DFT results

1. potassium sodium yttrium bromide (KNa₂YBr₆) (space group R3, rhombohedral): r²SCAN+rVV10 volume 32.1 Å³/atom
2. trinickel carbide (space group R3̄c, rhombohedral), ε_[112̄0] = +1%, uniaxial: MACE-MPA-0 (machine-learned potential) lowest optical phonon at the zone centre (negative if imaginary) 116.8 cm⁻¹
3. InSb₂S₄I (space group C2/m, monoclinic): r²SCAN+rVV10 shifted to the HSE06 gap refractive index at long wavelengths 3.16, electronic permittivity 10.0, refractive index at 589 nm 3.79, birefringence at long wavelengths 0.280, birefringence at 589 nm 0.392, onset of direct absorption at 1 per μm 1.89 eV
4. KNd(CO₃)₂ (space group Pmn2₁, orthorhombic): r²SCAN mean Bader basin volume (K) 20.2 Å³, mean Bader basin volume (Nd) 15.9 Å³, mean Bader basin volume (C) 3.2 Å³, mean Bader basin volume (O) 15.5 Å³
5. Rb₂USe₂Br₂ (space group I4/mmm, tetragonal): r²SCAN+rVV10 energy above hull 66 meV/atom, cohesive energy 4.01 eV/atom, density 4.62 g/cm³, formation energy with spin-orbit coupling -1.716 eV/atom
6. Pd₃InSnBi intermetallic (space group R3, rhombohedral): r²SCAN density 10.18 g/cm³, mean distance to the nearest neighbour 2.753 Å, lattice constant a 6.342 Å, lattice constant c 10.70 Å, mean distance from the Pd site to its 8 nearest neighbours 2.848 Å
7. cesium thallium manganese bromide (Cs₃TlMn₂Br₈) (space group P3̄m1, trigonal): r²SCAN+U+rVV10 calculated least direct gap 4.00 eV, calculated band gap with spin-orbit coupling 3.64 eV
8. NaSrBr₂Cl (space group Cmcm, orthorhombic): r²SCAN+rVV10 quadrupole coupling size (Sr) 15.5 MHz, highest NQR line (Sr) 2.55 MHz, field gradient Vzz (Br) -5.21 ×10²¹ V/m², field gradient's asymmetry (Br) 0.07, quadrupole coupling size (Br) 38.9 MHz, highest NQR line (Br) 19.5 MHz
9. Fr₂SiO₂(OH)₂ (space group P1̄, triclinic): r²SCAN electrons per atom (filled shells, H 1s) 0.4, band centre from the valence band top (filled shells, H 1s) -7.00 eV, electrons per atom (filled shells, Si 3p) 1.0, band centre from the valence band top (filled shells, Si 3p) -4.01 eV, electrons per atom (filled shells, O 2p) 5.2, band centre from the valence band top (filled shells, O 2p) -2.43 eV
10. B2 CoAl (space group Pm-3m), gap: HSE06, wavelength: 248, period: 100, width: 30, height: 120: r²SCAN, with independent particles film's refractive index n at 248 nm 3.18, film's extinction coefficient k at 248 nm 1.44
11. cadmium(II) chromate (space group C2/m, monoclinic): r²SCAN density 4.33 g/cm³; vs observed: CdCrO4 (phase not stated): density = 4.5 g/cm³
12. Zn₂In intermetallic (space group Fd3̄m, cubic): r²SCAN electrons per atom (filled shells, Zn 3d) 10, band centre from the Fermi level (filled shells, Zn 3d) -7.98 eV, electrons per atom (filled shells, In 5s) 1.5, band centre from the Fermi level (filled shells, In 5s) -5.06 eV, electrons per atom (filled shells, In 5p) 2.6, band centre from the Fermi level (filled shells, In 5p) -4.09 eV
13. K2Sn2S5 (space group C2/c): r²SCAN+rVV10 elastic constant (C46) -0.7 GPa
14. Y2Ge (space group P-62m): r²SCAN shear modulus 44 GPa, Young's modulus 108 GPa
15. C₁₃H₁₅O₄P (space group P2₁, monoclinic): r²SCAN+rVV10 bulk modulus 15 GPa
16. SiC₂O₄ (space group C2/c, monoclinic): HSE06+BSE binding energy of the lowest direct exciton 1.553 eV, energy of the lowest bright exciton 1.290 eV